| crystal | space group | system | method | remark | result |
|---|---|---|---|---|---|
| lithium protactinium selenide Li₂PaSe₃ | Immm | - | r2SCAN+rVV10 | - | mean Bader effective charge Q_B of Li 0.91 e; mean Bader effective charge Q_B of Pa 2.10 e; mean Bader effective charge Q_B of Se -1.30 e |
| Pn-3m Cu2O(110) on Fddd Sc2Te3(001) | - | - | r2SCAN+rVV10 | - | minimum interfacial distance 2.00 Å |
| CoAl on CdTe(110) | - | - | r2SCAN with HSE06 band edges | this method failed a lab check: a barrier's change between two contacts on one III–V crystal; this method failed a lab check: a barrier's change between two nitrides or other such compounds on Si or Ge | E_c − E_F at the interface 0.159 eV; E_F − E_v at the interface 1.08 eV |
| lanthanum oxide La₂O | P4/mmm | - | r2SCAN+rVV10 | - | net magnetization 0.00 μ_B/atom |
| ErSb(100) on top of tetragonal PbTiO₃(210) | - | - | r2SCAN+rVV10 | - | minimum interfacial distance 2.25 Å; interfacial dipole 0.72 eV |
| indium gallium phosphide InGa₂P₃ | I4̄m2 | ε_biax = +2.4% in the (001) plane, all other strains zero | GGA-PBEsol | - | lowest zone-centre optic mode frequency (negative when imaginary) 74.97 1/cm |
| Ba-Rh-Sn compound BaRh₂Sn | P6₃/mmc | - | r²SCAN | - | shortest Rh–Sn bond length 2.66 Å; shortest Ba–Rh bond length 3.16 Å |
| FeIrTe4 | P21/c | - | r²SCAN | - | average volume per atom 23.2 A^3/atom |
| P3221 SiO2(10-10) on P2/c InTaO4(010) | - | - | r2SCAN+rVV10 | - | minimum interfacial distance 1.68 Å |
| Cu₃SiSeS₃ | Cm | - | r²SCAN | metallic, and in good metals electrons carry most of the heat | B/G 2.70; speed of sound (longitudinal) 5.34 km/s; sound velocity v_T (shear mode) 2.66 km/s; Debye velocity 2.98 km/s; Debye temperature 338 K; minimal lattice thermal conductivity (k_min) 0.86 W/m-K |
| BaAg₂MgV₂O₈ | P3̄ | Mo at the vanadium position | r2SCAN with HSE06 band edges | - | (+/0) charge transition level above the VBM 3.43 eV; (+/0) charge transition level below the CBM 1.00 eV; (0/-) charge transition level above the VBM 3.76 eV; (0/-) charge transition level below the CBM 0.67 eV |
| Rh-Au-Zn compound RhAu₂Zn₆ | C2/m | - | r²SCAN | - | average volume per atom 14.5 A^3/atom |